Simulation summary

Q: What does r2SCAN give for Ba3 In2 O6 (No. 139)?
A: The magnetic moment is 0.00 μB/atom.

Task: estimate the r2SCAN+rVV10 result for O9 Se1 Zr3 (No. 147).
Answer: magnetic moment 0.00 μB/atom

Task: estimate the r2SCANh result for ZnBeGe2N4 (Pmm2).
Answer: magnetic moment 0.00 μB/atom

Task: estimate the r2SCAN+rVV10 result for Br7 Nb3 Te1 (No. 156).
Answer: magnetic moment 0.00 μB/atom

Task: estimate the r2SCAN result for Ir1 Sb1 Se1 (No. 29).
Answer: magnetic moment 0.00 μB/atom

Task: estimate the r2SCAN result for Cu4 S4 Ti1 (No. 121).
Answer: magnetic moment 0.00 μB/atom

Task: estimate the r2SCAN+rVV10 result for La2CuMnO6 (P-1).
Answer: magnetic moment 0.00 μB/atom

Task: estimate the r2SCAN result for Ti3ZnN (Pm-3m).
Answer: magnetic moment 0.00 μB/atom

Q: What does r2SCAN give for KNaNb2O6 (R3m)?
A: The magnetic moment is 0.00 μB/atom.

Q: What does r2SCAN+U give for F6 O7 V4 (No. 146)?
A: The magnetic moment is 0.00 μB/atom.

Q: What does r2SCAN give for magnesium telluride (No. 136)?
A: The magnetic moment is 0.00 μB/atom.

Task: estimate the vdW-DF-C09 result for Fe1 S3 Sn1 (No. 160) (remark: not the ground state).
Answer: magnetic moment 0.27 μB/atom

Task: estimate the HSE06 result for BaNiS2 (I212121).
Answer: magnetic moment 0.00 μB/atom

Task: estimate the r2SCAN+rVV10 result for zirconium chloride (No. 139).
Answer: magnetic moment 0.00 μB/atom

Task: estimate the r2SCAN result for B2 Co2 Zr1 (No. 139).
Answer: magnetic moment 0.00 μB/atom

Task: estimate the r2SCAN result for Cd1 Lu2 S4 (No. 227).
Answer: magnetic moment 0.00 μB/atom